{"formula": "monoclinic MgMoO4", "sg": "C2/c, monoclinic", "xc": "rVV10", "shear modulus (Hill average) [GPa]": 40.66, "Young's modulus (Hill average) [GPa]": 99.22, "energy relative to the Cmcm structure [meV/atom]": 41.48, "Poisson's ratio (Hill average)": 0.220}